{"compound": "CuGe3Si", "space_group": "R-3m", "method": "r2SCAN, with independent particles", "film's extinction coefficient k at 365 nm": 2.19, "film's refractive index n at 365 nm": 3.83}
{"compound": "NbCoSi", "space_group": "Pnma", "method": "r2SCAN, with independent particles", "film's extinction coefficient k at 365 nm": 2.64, "film's refractive index n at 365 nm": 2.84}
{"compound": "HfTe", "space_group": "P4/nmm, no. 129", "method": "r2SCAN, with independent particles", "film's extinction coefficient k at 365 nm": 1.81, "film's refractive index n at 365 nm": 2.93}
{"compound": "orthorhombic FeB4", "method": "r2SCAN, with independent particles", "film's extinction coefficient k at 365 nm": 1.77, "film's refractive index n at 365 nm": 3.30}